Simulation summary

Crystal  Symmetry  Method  Result
intermetallic TiCrAl$_6$  P4/mmm  r²SCAN  electrons per atom (filled shells, Ti 3d) 3.2; band centre from the Fermi level (filled shells, Ti 3d) -1.96 eV; electrons per atom (filled shells, Cr 3d) 5.3; band centre from the Fermi level (filled shells, Cr 3d) -2.17 eV; electrons per atom (filled shells, Al 3p) 2.2; band centre from the Fermi level (filled shells, Al 3p) -4.26 eV
intermetallic Ba$_3$In$_2$Sn$_3$  Cmcm  r²SCAN  electrons per atom (filled shells, Ba 5p) 6.0; band centre from the Fermi level (filled shells, Ba 5p) -14.31 eV; electrons per atom (filled shells, In 5s) 1.3; band centre from the Fermi level (filled shells, In 5s) -5.88 eV; electrons per atom (filled shells, In 5p) 2.3; band centre from the Fermi level (filled shells, In 5p) -3.11 eV
rubidium dysprosium thulium oxide (Rb$_3$Dy$_2$TmO$_6$)  C2/m  r²SCAN  electrons per atom (filled shells, O 2p) 5.1; band centre from the valence band top (filled shells, O 2p) -1.08 eV
intermetallic Ca$_3$CuGa$_3$Sn$_2$  P$\bar{6}$2m  r²SCAN  electrons per atom (filled shells, Sn 5s) 1.5; band centre from the Fermi level (filled shells, Sn 5s) -7.29 eV; electrons per atom (filled shells, Sn 5p) 3.4; band centre from the Fermi level (filled shells, Sn 5p) -2.08 eV
scandium silver germanide (Sc$_3$Ag$_4$Ge$_2$)  P$\bar{6}$2m  r²SCAN  electrons per atom (filled shells, Sc 3d) 1.8; band centre from the Fermi level (filled shells, Sc 3d) -1.81 eV; electrons per atom (filled shells, Ag 4d) 9.8; band centre from the Fermi level (filled shells, Ag 4d) -5.14 eV; electrons per atom (filled shells, Ge 4s) 1.5; band centre from the Fermi level (filled shells, Ge 4s) -8.81 eV
calcium manganese scandium selenide (Ca$_3$MnSc$_3$Se$_8$)  R$\bar{3}$m  r²SCAN  electrons per atom (filled shells, Mn 3d) 5.3; band centre from the Fermi level (filled shells, Mn 3d) -3.78 eV; electrons per atom (filled shells, Sc 3d) 1.7; electrons per atom (filled shells, Se 4p) 5.1; band centre from the Fermi level (filled shells, Se 4p) -3.97 eV
calcium lanthanum niobium oxide (CaLa$_2$NbO$_6$)  R$\bar{3}$  r²SCAN  electrons per atom (filled shells, La 5d) 1.2; band centre from the valence band top (filled shells, La 5d) -5.61 eV; electrons per atom (filled shells, La 4f) 0.2; band centre from the valence band top (filled shells, La 4f) -4.34 eV; electrons per atom (filled shells, Nb 4d) 2.7; band centre from the valence band top (filled shells, Nb 4d) -5.51 eV
yttrium bismuth phosphide (Y$_4$Bi$_3$P)  Cmmm  r²SCAN+rVV10  electrons per atom (filled shells, Y 4d) 1.9; electrons per atom (filled shells, Bi 6s) 1.6; band centre from the Fermi level (filled shells, Bi 6s) -10.81 eV; electrons per atom (filled shells, Bi 6p) 3.8; band centre from the Fermi level (filled shells, Bi 6p) -2.25 eV; electrons per atom (filled shells, P 3p) 4.1